First-principles data

At the r2SCAN+rVV10 level, Cs₂LiVF₆ in I4/mmm shows a volume of the conventional unit cell of 311.6 Å³ and a number of atoms in the cell of 20.
At the DFT-PBEsol level, Na2H2OS in Pm shows a conventional cell volume (6 atoms) of 83.78 Å³.
According to r2SCAN+rVV10, Ba2ZrTe2Se2 in Pbam has a unit-cell volume (Z = 2) of 478.8 Å³.
At the DFT-PBEsol level, Bi₁₆Te₂₃ in C2/m shows a unit cell volume (78 atoms) of 3399 Å³ and a volume per atom of 43.58 Å³.
According to DFT-r2SCAN, Ta₂W₃Si₁₀ in C2/m has a unit cell volume of 413.7 Å³, a number of atoms in the cell of 30 and a volume per atom of 13.79 Å³.
At the r2SCAN+rVV10 level, Co₃Sn₃As₄ in C2/c shows a unit cell volume (Z = 4) of 712.8 Å³ and a volume per atom of 17.82 Å³.
According to DFT-r2SCAN, SrCu₄Zn₂ in Pnma has a unit cell volume (28 atoms) of 439.3 Å³.
According to DFT-r2SCAN, NaCu₄S₄ in P-3m1 has a volume of the conventional unit cell of 151.5 Å³ and a number of atoms in the cell of 9.
At the r2SCAN+rVV10 level, CsN2H5S2O6 in P212121 shows a cell volume (64 atoms) of 775.0 Å³.
According to vdW-DF, Lu₂Te₃ in P2₁/m has a volume of the conventional unit cell (10 atoms) of 358.5 Å³.
At the SevenNet-l3i5 (machine-learned potential) level, In₄AlN₅ in R3m shows a volume of the conventional unit cell (hexagonal axes) of 450.3 Å³, a number of formula units Z of 3 and a volume per atom of 15.01 Å³.
According to DFT-r2SCAN, LaCuIn in P-62m has a unit-cell volume (9 atoms) of 211.7 Å³.
According to DFT-r2SCAN, α-cristobalite SiO2 in P41212 has a volume of the conventional unit cell (Z = 4) of 171.8 Å³.
According to MACE-MPA-0 (machine-learned potential), PbSiGe2 in P3m1 has a volume of the unit cell of 213.1 Å³, a number of atoms in the cell of 8 and a volume per atom of 26.63 Å³.
At the DFT-r2SCAN level, Co₂₁Ga₂B₆ in Fm-3m shows a volume of the unit cell (Z = 4) of 1123 Å³ and a volume per atom of 9.680 Å³.
According to r2SCAN+D3, β-CuI in P6₃mc has a unit-cell volume of 106.9 Å³, a number of atoms in the cell of 4 and a volume per atom of 26.72 Å³.
According to HSEsol, Zn₃₀OTe₂₄S₅ in P1 has a unit cell volume of 1540 Å³ and a number of formula units Z of 1.
According to DFT-PBE, vacancy-ordered double perovskite Cs₂SnCl₆ has a unit cell volume (Z = 4) of 1260 Å³.
According to PET-MAD-S 1.6 (machine-learned potential), FrScO₂ in P6₃/mmc has a volume of the unit cell (Z = 2) of 138.8 Å³.
According to r2SCAN+SOC, Nb₂In in I4/mmm has a cell volume V of 116.1 Å³ and a number of atoms in the cell of 6.
At the DFT-PBEsol level, WNbSi2 in P4mm shows a cell volume (4 atoms) of 58.33 Å³.
According to PET-OMAD-S (machine-learned potential), GeSi4C in P3m1 has a unit cell volume (6 atoms) of 103.1 Å³.
According to optB88-vdW, Cs₂SeI₄ in I4/mmm has a unit cell volume of 717.9 Å³ and a number of formula units Z of 2.
According to DFT-PBE, SnGeSi₂P₄ in I-4 has a unit cell volume (16 atoms) of 336.7 Å³ and a volume per atom of 21.04 Å³.